Calculated properties

## monoclinic Cs3Zn4Sb5O18 (No. 5)
r2SCAN+rVV10 results
energy of formation: -1.69 eV/atom

## tetragonal TiSi2C3 (No. 119)
GGA-PBEsol results
energy of formation: -0.11 eV/atom

## tetragonal ordered ZnS0.5Te0.5 (No. 115), +1.5% biaxial strain in the (001) plane
PBEsol+D3(BJ)+U results
calculated smallest direct gap: 1.148 eV

## AcPd2Si2 (I4/mmm), (112) surface
r²SCAN results
surface energy: 1.08 J/m2

## trigonal MgGeN2 (No. 156), +3% biaxial strain in the (0001) plane, other dimensions held
GGA-PBEsol results
mean distance to the nearest neighbour: 1.904 Å
shortest distance from Mg to its first shell of neighbours: 2.028 Å
longest distance from Mg to its first shell of neighbours: 2.184 Å

## tetragonal TiVO4 (No. 119)
HSE03 results
net moment: 0.17 μB/atom

## orthorhombic Hg2GaF5 (No. 71)
GGA-PBE results
volume: 16.1 Å³/atom

## tetragonal GaAl2PAs2 (No. 119)
GGA-PBEsol results
volume: 22.0 Å³/atom

## orthorhombic ordered Ti0.5Hf0.5 (No. 25), +2% uniaxial strain along [100]
PET-OMat-S (machine-learned potential) results
volume: 20.1 Å³/atom

## hexagonal Zr6SnBAs (No. 174)
r²SCAN results
density: 7.01 g/cm³
energy above competing phases: 20 meV/atom
cohesive energy: 5.88 eV/atom
states at Fermi level: 0.35 per eV per atom

## orthorhombic Rb2NaInO3 (No. 67)
HSE results
calculated least direct gap: 3.23 eV
density: 4.33 g/cm³
energy above competing phases: 22 meV/atom

## orthorhombic LiRuO2 (No. 58)
PBEsol+DMFT at 600 K, paramagnetic results
mass enhancement by DMFT: 1.4
electronic heat capacity coefficient γ by DMFT, per formula unit: 8.3 mJ/(mol K²)
largest instantaneous local moment along one axis by DMFT: 1.39 μB
paramagnet's largest lasting local moment along one axis by DMFT: 0.3 μB
paramagnet's gap by DMFT: 0.0 eV

## tetragonal Pb2Nb3O9 (No. 123)
r²SCAN results
density: 7.22 g/cm³
energy above competing phases: 63 meV/atom
cohesive energy: 6.06 eV/atom
states at Fermi level: 0.25 per eV per atom

## orthorhombic Ag2AsOF5 (No. 44)
r2SCAN+rVV10 results
energy of formation: -1.62 eV/atom

## orthorhombic Cs3AgSn4 (No. 63), no spin
r²SCAN results
energy of formation: -0.29 eV/atom

## BaSrCd4As4 (C2/m)
PET-OMAD-S (machine-learned potential) results
volume: 25.9 Å³/atom